Calculated properties

r2SCAN meta-GGA run on Sc4GaAsSe2 [P2/m] finished: Sc 3d orbital occupancy per atom = 1.8, DOS-weighted average of E − EF over occupied Sc 3d states = -2.56 eV, Ga 4s orbital occupancy per atom = 1.3, DOS-weighted average of E − EF over occupied Ga 4s states = -6.17 eV, Ga 4p orbital occupancy per atom = 2.6, DOS-weighted average of E − EF over occupied Ga 4p states = -1.39 eV
DFT (PBEsol) run on Rb5AuO2Te [#123] finished: E_form = -1.03 eV atom⁻¹
DFT (PBEsol) run on MgZn3SSe3 [#25] finished: mean high-frequency relative permittivity = 6.362, directionally averaged long-wavelength refractive index = 2.522
r2SCAN+rVV10 with HSE06 band edges run on rhombohedral B13C2 (01-12)/orthorhombic AlInN2 (100) [wurtzite (11-20)] (remark: this method failed a lab check: a barrier's change between two metals on one substrate) finished: φBn = 0.33 eV, φBp = 2.18 eV